Simulation summary

Task: estimate the r2SCAN+rVV10 result for Sc4Bi3Te (010) [Cmmm] (top layer Sc2BiTe, then Sc2Bi2 and, on the other side, top layer Sc2Bi2, then Sc2BiTe).
Answer: mean surface energy 0.65 J/m² and mean tensile surface stress averaged over directions 1.4 N/m

Task: estimate the r2SCAN+rVV10 result for C7H17NO2Si [P2_1].
Answer: energy above hull 185 meV/atom, cohesive energy 4.25 eV/atom and density 1.23 g/cm³